Computed values

r2SCAN+rVV10 gives FrLiZnPo2 in I-4m2 a density of states effective mass for electrons of 0.11 m_e, an effective conduction band density of states (300 K) of 8.9e+17 per cm³, a spacing of the two lowest CBs of 1.66 eV, a m_h* of 0.76 m_e, a m_dh* of 1.9 m_e and a VB effective density of states at 300 K of 6.6e+19 per cm³.